Within r²SCAN, Sc3ZrAs4 (Cmmm) is found to have an elastic constant (C11) of 184 GPa, an elastic constant (C12) of 36.0 GPa, an elastic constant (C13) of 79.9 GPa, an elastic constant (C22) of 232 GPa, an elastic constant (C23) of 35.5 GPa and an elastic constant (C33) of 185 GPa.
tetragonal SrAu₂Si₂ (No. 139) was studied in r²SCAN, where its elastic constant (C11) equals 99.2 GPa, its elastic constant (C12) equals 68.1 GPa, its elastic constant (C13) equals 69.1 GPa, its elastic constant (C33) equals 117 GPa, its elastic constant (C44) equals 24.5 GPa and its elastic constant (C66) equals 17.6 GPa.
tetragonal Zr₃Bi (No. 82) was studied in r²SCAN, where its elastic constant (C11) equals 159 GPa, its elastic constant (C12) equals 90.5 GPa, its elastic constant (C13) equals 61.7 GPa, its elastic constant (C33) equals 166 GPa, its elastic constant (C44) equals 43.1 GPa and its elastic constant (C66) equals 46.5 GPa.
cubic Ca₃Pd₆Sn₂ (No. 229) was studied in r²SCAN, where its elastic constant (C11) equals 91.6 GPa, its elastic constant (C12) equals 53.2 GPa and its elastic constant (C44) equals 45.0 GPa.
Ca3Ag3Zn2 (Cmcm) was studied in r²SCAN, where its elastic constant (C11) equals 74.5 GPa, its elastic constant (C12) equals 37.4 GPa, its elastic constant (C13) equals 39.8 GPa, its elastic constant (C22) equals 71.6 GPa, its elastic constant (C23) equals 33.3 GPa and its elastic constant (C33) equals 72.5 GPa.
monoclinic YMg₁₁In (No. 12) was studied in r²SCAN, where its elastic constant (C11) equals 86.7 GPa, its elastic constant (C12) equals 19.5 GPa, its elastic constant (C13) equals 22.4 GPa, its elastic constant (C22) equals 82.5 GPa, its elastic constant (C23) equals 27.8 GPa and its elastic constant (C33) equals 79.2 GPa.
orthorhombic Ba₆SrMg₅ (No. 71) was studied in r²SCAN, where its elastic constant (C44) equals 14.6 GPa, its elastic constant (C55) equals 4.0 GPa and its elastic constant (C66) equals 15.2 GPa.
orthorhombic MnSbSe₃ (No. 62) was studied in r²SCAN+rVV10, where its elastic constant (C44) equals 12.6 GPa, its elastic constant (C55) equals 17.0 GPa and its elastic constant (C66) equals 24.2 GPa.